Computed values

compound  symmetry  case  functional  remark  result
Y5Ge2.25Ga0.75  P63/mcm  randomly substituted solid solution  r²SCAN  -  mixing energy per atom (ΔE_mix) -8.6 meV/atom; regular-solution interaction parameter -0.122 eV per shared site; net spin moment ms 0.00 μB/atom; crystal density 5.37 g/cc; relative excess volume V^E/V_Vegard 0.0 %
scheelite SrWO4  I41/a  La on Sr's site, in the growth that favours it most  r2SCAN with HSE06 band edges  further charges may be stable  energy of formation for net charge +1 with the electron chemical potential at the VBM -4.15 eV; energy of formation for net charge 0 with the electron chemical potential at the VBM 0.50 eV
rhombohedral perovskite CuLaO3  -  +2% uniaxial strain parallel to [11-20]  PBEsol+D3(BJ)  -  density of states N(E) averaged over approximately EF ± 0.2 eV 0.266 states/eV per atom
triclinic Ni2Mn3CrP6O24  P1  -  r2SCAN+U  -  DOS effective mass md* of the conduction band 2.0 m₀; effective conduction band density of states (300 K) 7.1e+19 cm^-3; separation between the lowest conduction band and the next one of the same spin 0.39 eV; energy of the opposite-spin conduction band minimum above the CBM 0.24 eV; hole mass 3.2 m₀; DOS effective mass m*_DOS (holes) 3.8 m₀
Sr2H3I  P-3m1  electrons  HSE06+SOC  -  maximum power factor per unit relaxation time (PF/τ) at room temperature 38 ×10¹⁰ W/(m K² s); maximum power factor per unit relaxation time (PF/τ) at 600 K 98 ×10¹⁰ W/(m K² s); maximum power factor per unit relaxation time (PF/τ) at 900 K 140 ×10¹⁰ W/(m K² s)
hexagonal La-Mg-Tl compound LaMgTl  P-62m  -  r²SCAN  -  elastic stiffness C11 86.4 GPa; elastic stiffness C12 26.6 GPa; elastic stiffness C13 35.1 GPa; elastic stiffness C33 92.5 GPa; elastic stiffness C44 46.7 GPa
tetragonal Rb2CrI4 (rubidium chromium iodide)  I4/mmm  -  HSE  -  calculated electronic band gap 0.00 eV
trigonal Pr2O2Se(0001)/rhombohedral MoS2(0001)  -  -  r2SCAN+rVV10  -  work of separation per unit area 0.43 J m-2; minimum distance across the interface d_min 2.92 Å; dipole potential step across the interface -0.28 eV
monoclinic Bi2MgO4 (bismuth magnesium oxide)  C2/m  -  HSE06, with r2SCAN's spin-orbit correction  -  calculated photodiode Eg 3.15 eV
orthorhombic Ca2HfO4 (calcium hafnium oxide)  Pbam  (110) surface plane  r²SCAN  -  surface formation energy 1.29 J m-2
orthorhombic Hf-Mn-Sn compound HfMnSn2  Pbam  treated as non-magnetic  r²SCAN  -  crystal density 10.47 g/cc; atomization energy per atom 3.98 eV atom⁻¹; DOS at EF 1.046 per eV per atom
Cu2FeF6  P21/c  at 300 K  r2SCAN+U  -  third-order anharmonic force in classically sampled thermal configurations as a percent of the harmonic force 25; % of heat-carrying phonon scattering from 4ph processes 10; percent of lattice heat conduction due to interband phonon tunneling 15
YSc5N6  C2/m  Mg on Y's site  DD-RSH-CAM  -  E(−/0) - E_VBM 0.00 eV; E_CBM - E(−/0) 0.97 eV
orthorhombic Ni-Al compound Ni3Al  Pmmn  (100) surface plane, slab thickness = 8.1 Å  MS-PBEl  -  WF 4.87 eV
C13H10N2O6  P-1  -  r2SCAN+rVV10  -  DOS effective mass md* of the conduction band 5.7 m₀; effective conduction band density of states (300 K) 3.5e+20 cm^-3; energy separation between the two lowest conduction bands 0.13 eV; DOS effective mass m*_DOS (holes) 25 m₀; valence band effective density of states Nv at room temperature 3.2e+21 cm^-3; ΔE(VB1–VB2) 0.00 eV
monoclinic Mo2WSTe3Se2  Cm  -  r2SCAN+rVV10  -  minimum optical phonon frequency ω_min at the Γ point (imaginary modes negative) 81.62 cm^-1